Computed values

G0W0 from r2SCAN, before the exciton run on TiHf₃Pb₄O₁₂ (space group Pm) finished: calculated QP gap E_g (G₀W₀, no e–h interaction) = 4.27 eV